Computed values

[DFT (PBE)] GeSi₂C₂Sn in P3m1, trigonal: unit cell volume = 94.81 Å³, number of atoms in the cell = 6
[r2SCAN meta-GGA] Hf₂TiCu₂Zn₅ in P4/mbm, tetragonal: unit cell volume = 303.8 Å³, number of atoms in the cell = 20, volume per atom = 15.19 Å³
[GFN1-xTB (tight binding)] Ti₇TaC₄ in R3m, rhombohedral: unit cell volume (hexagonal axes, 36 atoms) = 426.6 Å³, volume per atom = 11.85 Å³
[r2SCAN meta-GGA] AlCr₄S₈ in F4̄3m, cubic: unit cell volume (Z = 4) = 963.0 Å³
[LAK] phase III KNO₃ (remark: doubtful: it relaxed to a cell whose proportions differ from the given one's by over 8%): volume of the unit cell (hexagonal axes, 15 atoms) = 211.6 Å³
[DFT (PBEsol)] rhombohedral NaNbO₃ in R3c, rhombohedral: volume of the conventional unit cell (hexagonal axes, Z = 6) = 358.5 Å³
[SevenNet-0 (machine-learned potential)] CuHg2GaS4 in I-42m: unit cell volume = 364.4 Å³, number of formula units Z = 2
[DFT-LDA] hcp Pd in P6₃/mmc, hexagonal: volume of the conventional unit cell = 28.21 Å³, number of atoms in the cell = 2, volume per atom = 14.11 Å³
[r2SCAN meta-GGA] BaPt₂Ga₃ in P6/mmm, hexagonal: volume of the unit cell = 120.5 Å³, number of formula units Z = 1, volume per atom = 20.09 Å³
[DFT (PBEsol)] BaTiPt in P4/nmm, tetragonal: cell volume = 150.4 Å³, number of atoms in the cell = 6, volume per atom = 25.07 Å³
[mBEEF] LaTa₂Ge₂ in I4/mmm, tetragonal: unit-cell volume (Z = 2) = 200.7 Å³
[DFT-LDA] LiGaO₂ in P4/mmm, tetragonal: unit cell volume (4 atoms) = 32.99 Å³
[r2SCAN meta-GGA] LaPtGe₃ in P2/m, monoclinic: unit-cell volume = 210.3 Å³, number of formula units Z = 2
[r2SCAN+rVV10] CsTaCl₆ in F4̄3m, cubic: unit cell volume (32 atoms) = 1036 Å³, volume per atom = 32.36 Å³
[DFT (PBEsol)] Li7TaO6 in R3: conventional cell volume (hexagonal axes) = 384.3 Å³, number of formula units Z = 3
[PET-OMAD-S+D3(BJ) (machine-learned potential)] Na₃AsS₄ in Pmn2₁, orthorhombic: unit cell volume = 408.9 Å³, number of formula units Z = 2